DFT results

## olivine LMP
revPBE+D3 results
remark: D3 may have made this false
μ_spin(Mn): 4.11 μB
observed: ordered moment 5.2 μB (olivine, for Mn, neutron diffraction)